Computed values

compound	symmetry	method	result
trigonal PbIr2O6 (lead iridium oxide)	P-31m, #162	HSE06	sizes of the largest moments within atomic spheres (Ir) 0.67 μB; sizes of the largest moments within atomic spheres (O) 0.20 μB
monoclinic FeICl5	C2/c, #15	HSE06	sizes of the largest moments within atomic spheres (Fe) 3.89 μB; sizes of the largest moments within atomic spheres (I) 0.32 μB; sizes of the largest moments within atomic spheres (Cl) 0.17 μB